Calculated properties

Ga-I, -1% uniaxial strain along [100] | DFT (PBEsol) (remark: doubtful: the k-mesh, or the interpolation on it, may be too coarse) | energy relative to the unstrained cell 0.204 meV/atom | uniaxial stress, positive in tension -0.169 GPa
Hf-Pd compound Hf2Pd [I4/mmm], -0.5% biaxial strain in the (001) plane | DFT (PBEsol) | lowest optical phonon at the zone centre (negative if imaginary) 116.4 cm⁻¹ | resistivity from phonons at 300 K (in the basal plane) 15.30 μΩ cm | resistivity from phonons at 300 K (along c) 17.29 μΩ cm | electron-phonon coupling constant λ 0.335 | electrons' mean free path at 300 K 8.817 nm
corundum-type Cr2O3 | G₀W₀@r2SCAN | least direct gap within one spin by G0W0 from r2SCAN 3.50 eV | splitting of the conduction edge between the spins by G0W0 from r2SCAN 0.00 eV | band gap by G0W0 from r2SCAN 3.45 eV | splitting of the valence edge between the spins by G0W0 from r2SCAN 0.00 eV [experimental value: band gap = 3.4 eV]
tetragonal La4Ni3O10 | DFT (r2SCAN) | largest atomic moment 1.28 μB | size of the spin polarisation at Fermi level 27 %
Ca3C3S [Aem2] | BEEF-vdW | net magnetic moment 0.00 μB per atom
tantalum tungsten carbide Ta3WC2 [P3m1] | DFT (PBEsol) | volume 13.3 Å³ per atom
SrPtTl2 [Cmcm] | DFT (r2SCAN) | formation energy -0.54 eV per atom
hafnium vanadium oxide HfVO4 [Imma] | DFT (r2SCAN) | density 6.80 g/cm³ | energy above competing phases 113 meV/atom | cohesive energy 6.83 eV/atom
CuFeO(AsO4) [C2/c] | DFT (r2SCAN) | density 4.82 g/cm³ | energy above competing phases 46 meV/atom | cohesive energy 4.46 eV/atom
Ta-Mo-W compound TaMoW2 [P4/mmm] | DFT (PBEsol) | lowest optical phonon at the zone centre (negative if imaginary) 149.8 cm⁻¹ | resistivity from phonons at 300 K (in the basal plane) 3.935 μΩ cm | resistivity from phonons at 300 K (along c) 4.010 μΩ cm | electron-phonon coupling constant λ 0.180 | electrons' mean free path at 300 K 26.76 nm
calcium indium germanide Ca5InGe2 [I4/mcm] | DFT (r2SCAN) | volume 29.3 Å³ per atom
Sr2NiO2Cl2 [I4/mmm] | r2SCAN linear response | magnon bandwidth by linear response 114 meV | Curie-Weiss temperature by linear response -369 K | magnon speed by linear response 50.5 km/s | mean-field Néel temperature by linear response 398 K
magnesium manganese chromium selenide Mg3Mn2Cr2Se7 [C2/m] | r2SCAN+rVV10 | volume 19.7 Å³ per atom
RbNa2ScF6 [R3c] | DFT-LDA | net magnetic moment 0.00 μB per atom
PbSiGe2 [P-4m2] | DFT-LDA | lowest optical phonon at the zone centre (negative if imaginary) 50.74 cm⁻¹
cobalt telluride CoTe2, nanosheet, two layers, turned 180°, Te over Te | DFT (PBEsol) | density of states within about 0.2 eV of the Fermi level 0.705 states/eV per atom